Simulation summary

CuIrMo$_{3}$Ti$_{3}$ (R3) | PET-MAD-S 1.6 (machine-learned potential) | unit cell volume (hexagonal axes, Z = 3): 360.4 Å³
MoNbN$_{2}$ (P$\bar{3}$m1) | PBE | unit cell volume (4 atoms): 41.89 Å³
TaYbBa$_{2}$O$_{6}$ (Fm$\bar{3}$m) | LDA | unit cell volume (40 atoms): 568.4 Å³ | volume per atom: 14.21 Å³
GeSiCSn (Pmm2) | optB88-vdW | unit cell volume: 75.80 Å³ | number of atoms in the cell: 4 | volume per atom: 18.95 Å³
La6Si2Te3Se (C2/m) | r2SCAN+rVV10 | unit cell volume: 763.9 Å³ | number of atoms in the cell: 24
BaVO2 (R-3m) | HSEsol (remark: not the ground state) | unit cell volume (hexagonal axes): 165.7 Å³ | number of formula units Z: 3 | volume per atom: 13.81 Å³
TiSnO4 (I-4m2) | rigid-ion Morse (force field) | unit cell volume (12 atoms): 147.8 Å³
TaSr$_{3}$LiO$_{6}$ (R$\bar{3}$c) | HSE06 | unit cell volume (hexagonal axes): 930.6 Å³ | number of atoms in the cell: 66
C15 Mo$_{2}$Zr (Fd$\bar{3}$m) | rev-vdW-DF2 | unit cell volume (Z = 8): 433.7 Å³
ordered Ga$_{0.5}$Al$_{0.5}$N (R$\bar{3}$m) | PBE | unit cell volume (hexagonal axes): 108.9 Å³ | number of atoms in the cell: 12 | volume per atom: 9.077 Å³
Co$_{2}$ScSi$_{2}$ (I4/mmm) | vdW-DF2 | unit cell volume (Z = 2): 143.6 Å³ | volume per atom: 14.36 Å³
Sn$_{3}$Ge$_{5}$ (P$\bar{4}$m2) | HISS | unit cell volume: 213.3 Å³ | number of formula units Z: 1 | volume per atom: 26.67 Å³
AlPt$_{2}$Zr$_{2}$Sb (I$\bar{4}$2d) | PET-OMat-S (machine-learned potential) | unit cell volume: 504.4 Å³ | number of formula units Z: 4
ordered Sn$_{0.5}$Ge$_{0.5}$Bi$_{2}$Se$_{4}$ (Cm) | PBE+D3(BJ) | unit cell volume: 763.8 Å³ | number of atoms in the cell: 28 | volume per atom: 27.28 Å³
Al$_{2}$In$_{4}$B$_{2}$Sb$_{3}$As$_{5}$ (Amm2) | PBEsol | unit cell volume: 813.4 Å³ | number of formula units Z: 2
SrCaMgAs2 (Cmc21) | PET-OMat-S+D3(BJ) (machine-learned potential) | unit cell volume (Z = 4): 513.0 Å³ | volume per atom: 25.65 Å³
Al$_{2}$MgSiO$_{6}$ (P2$_{1}$/c) | r2SCAN | unit cell volume (Z = 4): 385.6 Å³ | volume per atom: 9.640 Å³
Al$_{2}$CoPt$_{2}$MnTi$_{2}$ (C2) | r2SCAN (remark: not the ground state; doubtful) | unit cell volume (Z = 6): 661.6 Å³
SnKS$_{2}$ (P6$_{3}$/mmc) | rev-vdW-DF2 | unit cell volume: 202.8 Å³ | number of formula units Z: 2
IrSbS (Pbca) | r2SCAN | unit cell volume: 456.0 Å³ | number of formula units Z: 8 | volume per atom: 19.00 Å³
CsCl-type InSb (Pm-3m) | LDA | unit cell volume (2 atoms): 50.23 Å³ | volume per atom: 25.11 Å³
WOF4 (C2/c) | BEEF-vdW | unit cell volume (96 atoms): 1559 Å³
TiFe2Al5 (I4/mmm) | r2SCAN | unit cell volume: 225.9 Å³ | number of formula units Z: 2 | volume per atom: 14.12 Å³
WTeSe (Cm) | r2SCAN+rVV10 | unit cell volume (12 atoms): 280.4 Å³
CoPt$_{2}$W (Cmcm) | PBEsol | unit cell volume: 221.6 Å³ | number of formula units Z: 4 | volume per atom: 13.85 Å³
B1 ErAs | r2SCAN | unit cell volume (8 atoms): 189.4 Å³
Ba3La2Bi3 (P-4m2) | PBE | unit cell volume: 333.7 Å³ | number of atoms in the cell: 8
LiBiHf2O6 (I-42m) | MACE-MPA-0 (machine-learned potential) | unit cell volume: 265.7 Å³ | number of formula units Z: 2
defect chalcopyrite ZnGa2S4 (I-4) | PBEsol+D3(BJ) | unit cell volume: 277.4 Å³ | number of formula units Z: 2
Co6AgIrAl8 (Pm-3m) | PET-OMat-S (machine-learned potential) | unit cell volume: 200.7 Å³ | number of atoms in the cell: 16
Pd$_{2}$Pt$_{3}$ (C2/m) | EAM (force field) | unit cell volume: 147.9 Å³ | number of formula units Z: 2 | volume per atom: 14.79 Å³
Ba2SmMgN3 (P21/m) | r2SCAN+rVV10 | unit cell volume: 604.8 Å³ | number of formula units Z: 4